Computed values

amorphous Ta56Nb30Ge14 oxide | r2SCAN+rVV10 (remark: a learned potential made the glass) | harmonic heat capacity at 100 K 0.151 J/g·K | harmonic heat capacity at 150 K 0.223 J/g·K | harmonic heat capacity at 200 K 0.278 J/g·K | harmonic heat capacity at 250 K 0.320 J/g·K | harmonic heat capacity at 300 K 0.352 J/g·K | harmonic heat capacity at 400 K 0.395 J/g·K
cubic Fe7MnSr8O24 [Pm-3m] | r2SCAN+U | modulus of elasticity in shear 103 GPa | E 256 GPa | Poisson's coefficient ν 0.24 | calculated density 5.59 g/cm^3 | bulk modulus of elasticity 164 GPa | universal elastic anisotropy index 0.05
Sc2VC2 [C2/c] | r2SCAN | reflectance dip wavelength 630 nm | reflectance at the dip minimum 33 %
Sr2Pt7In12 [P-6] | r2SCAN | total DOS at the Fermi energy calculated with SOC 0.33 per eV per atom
Y3TiPd12 [P4/mmm] | r2SCAN | yttrium 4d density of states at the Fermi energy per eV per yttrium atom 0.31 | titanium 3d density of states at the Fermi energy per eV per titanium atom 0.71 | palladium 4d density of states at the Fermi energy per eV per palladium atom 0.13
hexagonal Ho(0001)/cubic ZrCoBi(110) | r2SCAN+rVV10 (remark: this method failed a lab check: work of separation) | work of separation 2.71 J m-2
tetragonal Mo2ScCaO8 [I-4] | r2SCAN+U | magnetic moment 0.00 μB/atom
cubic RuMgSr2O6 [Fm-3m] | r2SCAN | Curie temperature 184 K | magnetic ordering temperature in the mean-field approximation 270 K | TCW 270 K | spin-wave bandwidth 123 meV
monoclinic SrSnP2O8 [C2/c], p-type conduction | r2SCAN + spin-orbit coupling | Seebeck coefficient S at T = 600 K and doping concentration 1e+18 cm⁻³ 727 uV/K | Seebeck coefficient S at T = 600 K and doping concentration 1e+19 cm⁻³ 529 uV/K | Seebeck coefficient S at T = 600 K and doping concentration 1e+20 cm⁻³ 333 uV/K | Seebeck coefficient S at T = 600 K and doping concentration 1e+21 cm⁻³ 155 uV/K
monoclinic Ba2CaB2O6 [C2/m], absolute temperature 300 K | r2SCAN | upper cut-off frequency enclosing 50% of the integrated spectral thermal conductivity κ(ω) 51 cm⁻¹ | upper cut-off frequency enclosing 90% of the integrated spectral thermal conductivity κ(ω) 229 cm⁻¹
monoclinic Pt3Ir2La8 [C2/m] | r2SCAN | bulk modulus B0 34 GPa
orthorhombic PdCa2O4 [Pbam], oxygen vacancy (VO), 4g position (0.21, 0.05, 0), host decomposition products as atomic reservoirs | r2SCAN with HSE06 band edges (remark: further charges may be stable) | defect formation energy at the valence band maximum (q = +1) 2.14 eV | defect formation energy at the valence band maximum (q = 0) 2.00 eV | defect formation energy at the valence band maximum (q = -1) 3.65 eV | defect formation energy at the valence band maximum (q = -2) 5.98 eV